Calculated properties

When a Co-on-Mg substitution (4-fold site) in Mg9Si5 in P63/m (substitution level 1/18) is calculated with DFT (r2SCAN), the density of states within about 0.4 eV of the Fermi level is 0.272 states/eV per atom.
We ran r2SCAN+rVV10 on Sr2Cs3Cl7 in I4/mmm and found that its hole mass (in the ab plane) is 8.2 m_e and its hole mass (along c) is 7.9 m_e.